r2SCAN run on Mg13Ir3 in R-3c finished: unit cell volume (hexagonal axes, Z = 6) = 1866 Å³
PET-MAD-S 1.6 (machine-learned potential) run on CuAg4 in P4/nmm finished: unit cell volume = 162.2 Å³, number of formula units Z = 2
mBEEF run on LiCuHgSiS4 in I-4 finished: unit cell volume = 319.0 Å³, number of formula units Z = 2
PBEsol run on GeSi2O6 in C222 finished: cell volume V (18 atoms) = 263.7 Å³
r2SCAN+rVV10 run on Zn2SrP2 in P-3m1 finished: volume of the unit cell (Z = 1) = 101.2 Å³, volume per atom = 20.23 Å³
r2SCAN+rVV10 run on HgGa2Te2Br4 in P2/m finished: cell volume V (Z = 1) = 298.5 Å³
EAM (force field) run on FeNi in R-3m finished: unit cell volume (hexagonal axes, 6 atoms) = 67.43 Å³
r2SCAN+rVV10 run on SrLi2S2 in P-3m1 finished: unit cell volume (5 atoms) = 101.0 Å³